Calculated properties

Calculations on RhPt2Zn3 (P4/mmm) with r²SCAN yield a ρ0λ along c of 22.27 10⁻¹⁶ Ω m².

Calculations on LaCuNiGe2 (I-4m2) with r²SCAN yield a ρ0λ along c of 9.713 10⁻¹⁶ Ω m².

Calculations on Ta3Pd2Zn (P4mm) with r²SCAN yield a ρ0λ along c of 31.55 10⁻¹⁶ Ω m².

Calculations on MoNi4 (I4/m) with GGA-PBEsol yield a ρ0λ along c of 8.627 10⁻¹⁶ Ω m².